PdSe3Sn [C2/m, monoclinic] was studied in r²SCAN, where its r2SCAN band gap without spin-orbit coupling equals 0.84 eV.
Within PBE0, Ba2O5Sc2 [Ima2, orthorhombic] is found to have a calculated direct gap Eg^dir of 5.03 eV, a calculated energy gap including spin-orbit interaction of 5.02 eV, a mass density of 5.06 g/cm3 and a ΔE vs. competing phases of 24 meV atom⁻¹.
Within r²SCAN, F6KRhTl [P312, trigonal] is found to have a Bader volume averaged over K sites of 21.2 Å^3, a Bader volume averaged over Tl sites of 27.6 Å^3, a Bader volume averaged over Rh sites of 11.1 Å^3 and a Bader volume averaged over F sites of 16.3 Å^3.
Within r2SCAN+rVV10, CaLaSe4Y2 [P2/m, monoclinic] is found to have a Bader volume averaged over Ca sites of 13.8 Å^3, a Bader volume averaged over La sites of 23.0 Å^3, a Bader volume averaged over Y sites of 16.2 Å^3 and a Bader volume averaged over Se sites of 33.0 Å^3.
AuLa2Sr [P4mm, tetragonal] was studied in r²SCAN, where its total spin magnetization with SOC equals 1.40 μB per formula unit.
Within r2SCAN+rVV10, CH3NdO7S [P41, tetragonal] is found to have a bulk modulus B of 46 GPa.
Within HSE06 + SOC, the interface of GaP1−xSbx (x = 0.25) with Al0.6875Ga0.3125As0.5625P0.4375 (substrate: GaAs(001)) is found to have a conduction band step from GaP0.75Sb0.25 to Al0.6875Ga0.3125As0.5625P0.4375 of -0.196 eV, a valence band step from Al0.6875Ga0.3125As0.5625P0.4375 to GaP0.75Sb0.25 of 0.615 eV, a calculated energy gap of GaP0.75Sb0.25 of 1.469 eV and a calculated energy gap of Al0.6875Ga0.3125As0.5625P0.4375 of 1.888 eV.
Ac4CuO7 [C2/m, monoclinic] was studied in r2SCAN shifted to the HSE06 gap, where its calculated absorption threshold measured from the band-gap energy equals 0.11 eV, its photon energy at which the direct absorption coefficient reaches 10 μm⁻¹ equals 3.15 eV, its coefficient of direct absorption for 589 nm light equals 0.00 per μm and its ideal solar cell efficiency for a 0.5 μm thick absorber with direct absorption only equals 3.0 %.
EuPuF6 [R-3m] was studied in r2SCAN+U, where its CIE 1976 lightness equals 20, its CIELAB a* (+ red, − green) equals -2, its CIE b* equals 2 and its CIELAB chroma C* equals 3.
Within r²SCAN, YMg5Ir2 [Immm] is found to have a N(EF) with SOC of 0.34 per eV per atom and a binding energy per atom relative to free atoms (SOC included) of 3.55 eV per atom.
Within r²SCAN, LaSiZn3 [I4mm, tetragonal] is found to have a shortest Zn–Si distance of 2.45 Å, a distance between nearest zinc atoms of 2.53 Å and a shortest La–Si distance of 3.19 Å.
Within r²SCAN, InLa2Pt4Sb3 [P-4m2, tetragonal] is found to have an imaginary part of the interband dielectric function at 0.5 eV of 51, an imaginary part of the interband dielectric function at 0.75 eV of 30, an imaginary part of the interband dielectric function at 1 eV of 20, an imaginary part of the interband dielectric function at 1.25 eV of 13, an imaginary part of the interband dielectric function at 1.5 eV of 14 and an imaginary part of the interband dielectric function at 2 eV of 16.
PdAlF6 [C2/m] was studied in rVV10, where its enthalpy of formation equals -2.38 eV per atom.
CuGaNi2 [P4/mmm, tetragonal] (+6.75% shear strain between [110] and [001]) was studied in r²SCAN, where its lowest zone-centre optic mode frequency (negative when imaginary) equals 156.7 cm^-1.
Within r²SCAN, LaO12P2STa [Cc, monoclinic] is found to have a calculated direct gap Eg^dir of 3.65 eV and a calculated energy gap including spin-orbit interaction of 3.59 eV.
Within PET-OMAD-S (machine-learned potential), AlGa2In2P5 [I-4m2, tetragonal] (on the lattice of In2Ga2AlAs5) is found to have a lowest zone-centre optic mode frequency (negative when imaginary) of 56.22 cm^-1.
Within derived from VASP (r2SCAN) and from the RPA on formation and cohesion (on r2SCAN's orbitals), CaCu3Ru4O12 [Im-3] is found to have a formation energy difference (RPA − DFT) of 0.13 eV per atom.
Within r²SCAN, MoN2OSr [P1, triclinic] is found to have a stiffness matrix element C11 of 276 GPa, a stiffness matrix element C12 of 86.8 GPa, a stiffness matrix element C13 of 68.6 GPa, a stiffness matrix element C22 of 230 GPa, a stiffness matrix element C23 of 60.3 GPa and a stiffness matrix element C33 of 232 GPa.
GaO3Sc [C2/c, monoclinic] was studied in r²SCAN, where its centre of the most intense infrared absorption band equals 379 cm^-1, its integrated molar absorption coefficient of the strongest IR band equals 727 km/mol, its sum of IR intensities equals 4266 km/mol and its frequency of the highest polar LO mode equals 775 cm^-1.
BiMg3O5 [P63/mmc] was studied in r2SCAN+rVV10, where its mean atomic volume equals 12.4 Å^3/atom.
Within r²SCAN, BaSnZn [P63/mmc, hexagonal] is found to have a stiffness matrix element C11 of 91.2 GPa, a stiffness matrix element C12 of 18.6 GPa, a stiffness matrix element C13 of 21.6 GPa, a stiffness matrix element C33 of 57.0 GPa and a stiffness matrix element C44 of 26.7 GPa.
CuHfKS3 [Cmcm, orthorhombic] was studied in r²SCAN, where its magnetic moment per atom equals 0.00 μB per atom.
Within HSE06 + SOC, gallium(III) telluride [Imm2, orthorhombic] is found to have an intrinsic Seebeck coefficient at 600 K of -254 μV K⁻¹ and an intrinsic Seebeck coefficient at 900 K of -201 μV K⁻¹.
Within r²SCAN, Cs3BO3 [Pbam] is found to have an energy above the convex hull of 6 meV atom⁻¹, a cohesive energy Ec of 4.44 eV per atom and a mass density of 4.77 g/cm3.
Mn2TiZr [P4/mmm, tetragonal] was studied in r²SCAN, where its imaginary part of the interband dielectric function at 3 eV equals 14 and its imaginary part of the interband dielectric function at 5 eV equals 9.0.
Within r2SCAN+D3(BJ)-ATM, Nb3Sb2 [R-3m, rhombohedral] is found to have a N(E) within ~0.2 eV of EF of 0.650 states/eV per atom.
Within r2SCAN+U, CdInNpBr6 [P-31c] is found to have an on-site magnetic moment m_Np of 3.78 Bohr magnetons.
Within GGA-PBEsol, Ca3PdAl3Ge2 [P-62m] is found to have a Hill-averaged shear modulus GH of 49.77 GPa, an E_Hill of 121.2 GPa, a stiffness matrix element C11 of 121.3 GPa, a stiffness matrix element C12 of 35.77 GPa, a stiffness matrix element C13 of 50.04 GPa and a stiffness matrix element C33 of 130.9 GPa.
GaPdSc [Cmcm, orthorhombic] was studied in GGA-PBEsol, where its ρ(300 K) equals 31.3 μΩ·cm.
Within r²SCAN, CF2Th2 [P-3m1, trigonal] is found to have an enthalpy of formation of -2.45 eV per atom.
Within r2SCAN+U, CaF5Ti [C2/c, monoclinic] is found to have a magnetic moment per atom of 0.14 μB per atom.
TaMoIr4Co2 [Pm] (1 + 1 superlattice) was studied in GGA-PBEsol, where its enthalpy of formation equals -0.40 eV per atom.